L12 ZrAl3 by r2SCAN => ρ_calc 4.19 g/cm3, energy relative to competing phases 24 meV/atom, cohesive energy (E_coh) 4.62 eV per atom, density of states at the Fermi level 0.42 per eV per atom [measured: ZrAl3 (I4/mmm): density 4.098 g/cm³ (X-ray density)]
NaMo2O4 (C2/m) by r2SCAN => ρ_calc 5.61 g/cm3, energy relative to competing phases -14 meV/atom, cohesive energy (E_coh) 5.43 eV per atom, density of states at the Fermi level 0.08 per eV per atom
Cd3TeO6 (P21/c) by PBE => ρ_calc 7.10 g/cm3, energy relative to competing phases -96 meV/atom, cohesive energy (E_coh) 3.41 eV per atom
SeBr2 (Fdd2) by r²SCAN+rVV10 => ρ_calc 4.23 g/cm3, energy relative to competing phases 95 meV/atom, cohesive energy (E_coh) 1.92 eV per atom
SiB2N3 (Imm2) by r2SCAN => ρ_calc 2.23 g/cm3, energy relative to competing phases 126 meV/atom, cohesive energy (E_coh) 6.40 eV per atom
BaCoO3 (Pbcm) by r²SCAN+U => ρ_calc 5.31 g/cm3, energy relative to competing phases 124 meV/atom [measured: BaCoO3 (BaNiO3 type, P63/mmc): density 6.1 g/cm³]
LiPt2Al (P4/mmm) by r2SCAN => ρ_calc 13.12 g/cm3, cohesive energy (E_coh) 5.10 eV per atom, density of states at the Fermi level 0.19 per eV per atom
K2NaP (P6_3/mmc) by LAK => ρ_calc 1.85 g/cm3, energy relative to competing phases -25 meV/atom